formula & symmetry & case & method & remark & result & experiment \\
\hline
C5H11Cl2O3V & P-1 & - & r²SCAN+rVV10 shifted to the HSE06 gap & - & refractive index at 589 nm for light polarized at 11° to a 1.75; n at 589 nm along the indicatrix axis 36° from the crystallographic c axis 1.84; index of refraction at 589 nm along a principal axis tilted 26° from b 1.87 & - \\
Sc-Pd-Au compound ScPd$_{2}$Au$_{6}$ & C2/m & - & r2SCAN & - & Re(ε) at 633 nm -3.0; ε$_{2}$ at 633 nm 19 & - \\
EuHI & P4/nmm & - & r²SCAN+rVV10 & - & hole effective density of states (Nv) at 300 K 3.8e+21 cm⁻³; energy separation to the next valence band of the same spin 0.00 eV; E$_{VBM}$ − E$_{VBM}$(opposite spin) 2.30 eV & - \\
chalcopyrite AgGaS2 & I-42d & - & r²SCAN+rVV10 & - & density 4.73 g cm⁻³; energy relative to competing phases -61 meV per atom; atomization energy per atom 3.71 eV/atom & density = 4.72 g/cm³ (chalcopyrite, X-ray) \\
γ-MnO2 & C2/m & - & HSE06 & - & ε$_{∞}$ 7.53; index of refraction (n) 2.74; birefringence magnitude 0.517; reflectance in the transparent region below the gap 0.217; electronic contribution to the polarizability 4.76 Å³ per formula unit & MnO2 (phase not stated): refractive index = 2.4 \\
ordered In$_{0.5}$Al$_{1.5}$NAs & P3m1 & pressure: 20 GPa & r2SCAN & - & lattice parameter along the a axis 3.466 angstrom; cell parameter along the c axis 11.66 angstrom; density 5.115 g cm⁻³; average nearest-neighbor distance 2.073 angstrom; min. As–1NN distance 2.255 angstrom; longest As–neighbour distance in the first coordination sphere 2.318 angstrom & - \\
TiAl(101) in contact with CaO(110) & - & - & r²SCAN+rVV10 & this method failed a lab check: a work of adhesion's change between two substrates & separation work 1.78 J/m2; min(W$_{sep}$, 2γ_metal) 1.78 J/m2; equilibrium contact angle 97 ° & - \\
Ba2NbS4 & I4/mmm & - & r²SCAN+rVV10 & - & formation energy -1.95 eV/atom & - \\
Nb-Co-Ga compound Nb$_{2}$Co$_{3}$Ga & P6$_{3}$/mmc & - & r2SCAN & - & magnetic moment 1.07 μB per atom & - \\
Sr-Ru-Ga compound SrRuGa$_{6}$ & P4/mmm & - & r2SCAN & - & average QTAIM atomic volume of Sr 19.0 Å³; average QTAIM atomic volume of Ru 20.6 Å³; average QTAIM atomic volume of Ga 19.0 Å³ & - \\
Cu$_{2}$La$_{2}$O$_{2}$TeS & P4mm & Zr dopant on a La site, 1b site (0.5, 0.5, 0.27) & DD-RSH-CAM & - & trap level E$_{t}$ − E$_{v}$ (+/0) 1.91 eV; trap depth E$_{c}$ − E$_{t}$ (+/0) 0.68 eV & - \\
Mn-Co-Zn compound MnCo$_{4}$Zn & C2/m & - & r2SCAN & - & main component V$_{zz}$ of the EFG tensor at Mn 1.86 ×10²¹ V/m²; EFG asymmetry parameter η at the Mn site 0.36; size of the Mn NMR quadrupolar coupling C$_{Q}$ 14.9 MHz; frequency of the uppermost Mn NQR line 4.36 MHz; main component V$_{zz}$ of the EFG tensor at Zn 2.17 ×10²¹ V/m²; EFG asymmetry parameter η at the Zn site 0.05 & - \\
sodium selenide Na$_{2}$Se$_{2}$ & P6$_{3}$/mmc & - & HSE06 + SOC & - & intrinsic electrical conductivity in the a direction divided by the relaxation time at 900 K 0.0015 ×10¹⁸ per Ω m s; c-axis electrical conductivity per relaxation time σ/τ of the undoped material at 900 K 0.0029 ×10¹⁸ per Ω m s & - \\
chromium molybdenum oxide CrMoO$_{3}$ & R$\bar{3}$ & - & r²SCAN+U & - & mean force-constant self-term for Cr 340 N/m; mean force-constant self-term for Mo 345 N/m; mean force-constant self-term for O 232 N/m & - \\
hafnium titanium platinum antimonide HfTi$_{2}$Pt$_{4}$Sb$_{4}$ & Ama2 & - & PBEsol & doubtful: it relaxed to a cell whose proportions differ from the given one's by over 8% & mean atomic volume 21.5 Å³/atom & - \\
La$_{5}$Li$_{5}$Si$_{4}$N$_{12}$ & P$\bar{4}$b2 & Zr dopant on a La site, Wyckoff 2d, x = 0, y = 0.5, z = 0.5 & r²SCAN with HSE06 band edges & further charges may be stable & number of unpaired electrons in the +1 charge state 0.00; number of unpaired electrons in the 0 charge state 1 & - \\
Sc$_{2}$Sr$_{3}$TeO$_{9}$ & P$\bar{3}$m1 & - & HSE06 & - & calculated bandgap energy 5.08 eV & - \\
InBi$_{3}$S$_{2}$Te$_{4}$ & R3m & - & r2SCAN & - & calculated bandgap energy 0.34 eV & - \\
Ge2SnSiC6 & Cm & - & LDA & doubtful: it includes the strain energy of another functional's geometry & ΔH$_{mix}$ relative to GeSiC$_{3}$ (Imm2) and GeSnC$_{3}$ (Imm2) 1.040 meV per atom & - \\
barium gold indium germanide Ba$_{3}$AuIn$_{3}$Ge$_{2}$ & P$\bar{6}$2m & - & r2SCAN & - & bulk resistivity times mean free path along the axis where the product is largest 51.7 ×10⁻¹⁶ Ω m² & - \\
Sc-Mg compound Sc$_{11}$Mg$_{13}$ & Cmmm & - & r2SCAN & - & mean atomic volume 23.2 Å³/atom & - \\
Ba-Au-Zn compound Ba$_{3}$Au$_{2}$Zn$_{4}$ & C2/m & - & r2SCAN & - & shear modulus of elasticity 10.7 GPa; modulus of elasticity in tension 29.4 GPa; Poisson ratio (ν) 0.37; density 7.04 g cm⁻³; bulk modulus of elasticity 37.1 GPa; elastic anisotropy index Aᵁ 0.28 & - \\
cesium sodium rhenium sulfide CsNaReS$_{4}$ & P2$_{1}$/m & - & r²SCAN+rVV10 & - & shortest Re–S bond length 2.16 angstrom; shortest Na–S bond length 2.83 angstrom; shortest Cs–S bond length 3.39 angstrom & - \\
LaSF(101) [P4/nmm] with a SmSF(001) [P4/nmm] overlayer, coincidence cell 3 & - & - & r²SCAN+rVV10 & - & ideal work of separation (W$_{sep}$) 1.54 J/m2; shortest interfacial contact distance 2.43 angstrom; interfacial dipole shift 0.138 eV & - \\
palladium bismuth antimonide Pd$_{2}$BiSb & Pbcm & - & r2SCAN & - & mean atomic volume 21.6 Å³/atom & - \\
PrAsS & Pnma & - & r²SCAN + SOC & The undoped crystal's own electrons and holes change the coefficient by 10 μV/K or more up to 10¹⁸ per cm³ at 300 K, up to 10¹⁹ at 600 K and up to 10²⁰ at 900 K, and the second set's often at heavier doping and lower temperature too. Those values, of which some even have their sign reversed, hang on the gap, and on giving electrons and holes the same relaxation time. r2SCAN usually makes a gap too narrow. In the DFT code and without spin-orbit coupling, HSE06 gives these bands a gap of 0.05 eV & undoped c-axis Seebeck coefficient at 300 K 83 μV K⁻¹; undoped c-axis Seebeck coefficient at 600 K 54 μV K⁻¹; undoped c-axis Seebeck coefficient at 900 K 18 μV K⁻¹ & - \\
Ca-La-Cu compound CaLa$_{2}$Cu & Cmcm & - & r2SCAN & - & bulk resistivity times mean free path along the axis where the product is largest 32.6 ×10⁻¹⁶ Ω m² & - \\
Rh2Sn3S3 & R-3 & - & r2SCAN & - & formation energy -0.64 eV/atom & - \\
Zr-Mo compound ZrMo$_{5}$ & Cmmm & - & PBEsol & without LO-TO splitting & maximum zone-center phonon frequency (no LO-TO splitting) 261 cm⁻¹ & - \\
diamond-cubic Ge & - & pair made of Ga at a substitutional site and a F interstitial & HSE06 & - & μ$_{spin}$(q = 0) 0 μ_B; μ$_{spin}$(q = -2) 0 μ_B & - \\
La-Cu-Zn compound La$_{3}$Cu$_{2}$Zn$_{9}$ & Immm & - & r2SCAN & - & formation energy -0.31 eV/atom & - \\
Ba2SnO4 & Pbam & - & rigid-ion Morse (force field) & doubtful: it relaxed to a cell whose proportions differ from the given one's by over 8% & lowest zone-center optical phonon frequency (negative if imaginary) 62.34 cm⁻¹ & - \\